Computed values

La3GaN [Cmcm] by r²SCAN → volume of the unit cell (20 atoms) 518.6 Å³